compound & symmetry & system & functional & remark & result \\
\hline
P42/mnm MgF2(100) on R-3m RbLaSe2(10-14) & - & - & r²SCAN+rVV10 with HSE06 band edges & - & barrier height for holes going from the film to the substrate -5.09 eV; barrier height for electrons going from the substrate to the film 1.67 eV \\
Zr$_3$C$_2$ & #164 & - & DFT (r2SCAN) & - & carbon electric field gradient (V$_{zz}$) 0.63 ×10²¹ V/m²; asymmetry parameter of the electric field gradient at C 0.00 \\
PbGe$_2$Si$_5$ & #25 & - & DFT (r2SCAN) & - & frequency of the lowest Γ-point optical mode (negative values denote imaginary frequencies) 55.04 cm^-1 \\
Al$_2$MnO$_4$ spinel & #227 & - & hybrid DFT (HSE06) & not the ground state & calculated band-gap energy 4.0 eV \\
W$_5$VTa$_2$ & #139 & - & DFT (r2SCAN) & - & modulus of rigidity 102 GPa; E-modulus 272 GPa; Poisson ratio 0.33; mass density 17.3 g/cm3; K 274 GPa; A^U 0.13 \\
MnEuTlS$_3$ & #11 & - & DFT (r2SCAN) & - & manganese electric field gradient (V$_{zz}$) 0.74 ×10²¹ V/m²; asymmetry parameter of the electric field gradient at Mn 0.08; magnitude of the Mn quadrupole coupling constant 5.89 MHz; Mn NQR frequency ν$_{NQR}$ (highest line) 1.77 MHz \\
Mo$_2$TiSi$_3$Ge$_3$ & #5 & -1.2% uniaxial strain along [010] & PET-OMAD-S (machine-learned potential) & - & strain-induced change in total energy 1.798 meV per atom; σ (uniaxial, tension positive) -3.449 GPa \\
Pt2Au & P-3m1 & - & AM05 & - & cell volume per atom 16 Å3/atom \\